Simulation summary

| crystal | symmetry | method | remark | result |
|---|---|---|---|---|
| SnIn$_{2}$P | P6$_{3}$/mmc | HSE06 hybrid DFT | - | volume of the unit cell 195.9 Å³; number of atoms in the cell 8 |
| Sn$_{8}$As$_{6}$SeS | Immm | r2SCAN meta-GGA | - | volume of the unit cell (32 atoms) 773.4 Å³ |
| SnIn$_{3}$MgYN$_{6}$ | P2$_{1}$ | r2SCAN meta-GGA | - | volume of the unit cell (Z = 2) 370.3 Å³ |
| Cu$_{3}$Co$_{3}$Sb$_{2}$ | P4mm | DFT (PBEsol) | - | volume of the unit cell (Z = 1) 104.9 Å³ |
| Y$_{7}$N$_{3}$Te$_{6}$ | P$\bar{3}$1m | r2SCAN+rVV10 | - | volume of the unit cell 403.5 Å³; number of formula units Z 1 |
| CsCl-type KI | - | r2SCAN+rVV10 | - | volume of the unit cell 76.12 Å³; number of formula units Z 1 |
| ZnSbP | I2$_{1}$2$_{1}$2$_{1}$ | r2SCAN+SOC | - | volume of the unit cell (12 atoms) 271.6 Å³ |
| WMo$_{5}$TaNb$_{2}$ | Cm | PET-OMat-S (machine-learned potential) | - | volume of the unit cell 298.1 Å³; number of formula units Z 2 |
| Ni$_{12}$Fe$_{3}$Mn | P4/mmm | r2SCAN meta-GGA | - | volume of the unit cell (16 atoms) 174.9 Å³ |
| ZrCd | P4/nmm | PET-OMat-S (machine-learned potential) | - | volume of the unit cell 88.89 Å³; number of formula units Z 2; volume per atom 22.22 Å³ |
| DyCoSi3 | Pm-3m | DFT (PBE) | - | volume of the unit cell (Z = 3) 230.9 Å³ |
| NaSnN | P63mc | rev-vdW-DF2 | - | volume of the unit cell (Z = 2) 105.7 Å³ |
| AlGaCu$_{2}$SeS$_{3}$ | P1 | HISS | - | volume of the unit cell (8 atoms) 154.8 Å³ |
| In$_{3}$Pd$_{2}$ | P$\bar{3}$m1 | r2SCAN meta-GGA | - | volume of the unit cell (5 atoms) 99.80 Å³; volume per atom 19.96 Å³ |
| W$_{2}$ZrHf$_{2}$N$_{5}$ | Imm2 | DFT (PBEsol) | - | volume of the unit cell 217.0 Å³; number of atoms in the cell 20; volume per atom 10.85 Å³ |
| Sn$_{2}$MgSrO$_{6}$ | P4$_{2}$/nmc | r2SCAN+rVV10 | - | volume of the unit cell (Z = 4) 482.4 Å³ |
| GaInCdO$_{4}$ | R3m | SevenNet-l3i5 (machine-learned potential) | - | volume of the unit cell (hexagonal axes, 21 atoms) 279.8 Å³ |
| Pt$_{2}$AgSe$_{4}$ | Fd$\bar{3}$m | r2SCAN+rVV10 | - | volume of the unit cell (56 atoms) 1229 Å³; volume per atom 21.94 Å³ |
| PtAl3 | P63/mmc | r2SCAN+rVV10 | - | volume of the unit cell (8 atoms) 125.4 Å³; volume per atom 15.67 Å³ |
| Ga$_{2}$Ba$_{6}$I$_{3}$Br | C2/m | r2SCAN+rVV10 | - | volume of the unit cell 1016 Å³; number of formula units Z 2 |
| Ca$_{2}$N | R$\bar{3}$m | PBE+D3 | - | volume of the unit cell (hexagonal axes) 213.8 Å³; number of formula units Z 3 |
| LaBi3Se4 | Pm-3m | PET-OMat-S (machine-learned potential) | - | volume of the unit cell (Z = 1) 237.0 Å³; volume per atom 29.63 Å³ |
| PbBa$_{2}$F$_{6}$ | Immm | MS-B86bl | - | volume of the unit cell (Z = 2) 355.0 Å³; volume per atom 19.72 Å³ |
| InAl | P4/mmm | DFT (PBEsol) | - | volume of the unit cell 42.14 Å³; number of formula units Z 1 |
| ε-FeSi | P2$_{1}$3 | DFT-LDA | - | volume of the unit cell 83.94 Å³; number of formula units Z 4 |
| Cr8TlO13 | R-3 | PBE+U | - | volume of the unit cell (hexagonal axes, 66 atoms) 750.4 Å³; volume per atom 11.37 Å³ |
| GaAgSr$_{2}$ | Amm2 | r2SCAN meta-GGA | - | volume of the unit cell 253.1 Å³; number of formula units Z 2 |
| TiCaN$_{2}$ | I$\bar{4}$2d | MS1 | - | volume of the unit cell (16 atoms) 233.8 Å³ |
| V$_{2}$MgCa$_{3}$O$_{9}$ | P$\bar{3}$c1 | r2SCAN meta-GGA | - | volume of the unit cell 328.8 Å³; number of formula units Z 2; volume per atom 10.96 Å³ |
| GaCr$_{7}$ | I4/mmm | DFT (PBEsol) | doubtful | volume of the unit cell 186.4 Å³; number of atoms in the cell 16 |
| alpha-AgSbS2 | C2/c | MACE-MPA-0 (machine-learned potential) | - | volume of the unit cell (Z = 8) 791.1 Å³; volume per atom 24.72 Å³ |
| AlAgC$_{4}$P$_{2}$N$_{2}$ | Cmm2 | DFT (PBEsol) | - | volume of the unit cell (20 atoms) 541.2 Å³ |